First-principles data

Compound, Symmetry, Theory, Result
CuAl₃, #11, DFT (r2SCAN), cell volume (Z = 2) 117.0 Å³
BaFe₂TiO₆, #167, PBE+U, conventional cell volume (hexagonal axes) 885.6 Å³; number of atoms in the cell 60; volume per atom 14.76 Å³
Be₂Mg₂STe₃, #115, DFT (PBEsol), conventional cell volume 198.5 Å³; number of formula units Z 1; volume per atom 24.81 Å³
Zr₃HfCN₃, #107, DFT (PBEsol), unit-cell volume 190.9 Å³; number of atoms in the cell 16; volume per atom 11.93 Å³
LiSrAs, #129, DFT (r2SCAN), volume of the unit cell 140.1 Å³; number of atoms in the cell 6; volume per atom 23.35 Å³
NaMn₂AsO₆, #146, r2SCAN+U, "cell volume (hexagonal axes, Z = 3) 317.4 Å³"
Zn2ZrTiO6, C2/m, MACE-MPA-0 (machine-learned potential), unit cell volume 259.4 Å³; number of formula units Z 2
Ni₃InGa₂, #191, DFT (r2SCAN), volume of the unit cell 88.62 Å³; number of atoms in the cell 6
VPdAu, Pmmm, DFT (PBEsol), cell volume 87.79 Å³; number of atoms in the cell 6
NbWGe₂Si₂, #99, DFT (PBEsol), volume of the conventional unit cell 87.85 Å³; number of formula units Z 1; volume per atom 14.64 Å³
ZrNb₂N₃, #164, optB88-vdW, cell volume V 67.44 Å³; number of formula units Z 1
Ti₂GaSi, #194, DFT (PBEsol), cell volume 133.6 Å³; number of atoms in the cell 8
La₂Mg₃Cu₂Al, #8, DFT (r2SCAN), unit-cell volume 358.4 Å³; number of formula units Z 2
BaGa4Se7, Pc, r2SCAN+rVV10, cell volume (24 atoms) 628.6 Å³; volume per atom 26.19 Å³
InNa3O2, Pmmm, DFT-LDA, unit cell volume (Z = 1) 96.77 Å³
Sn2Si5Ge, P3m1, DFT (r2SCAN), volume of the conventional unit cell 190.8 Å³; number of formula units Z 1; volume per atom 23.85 Å³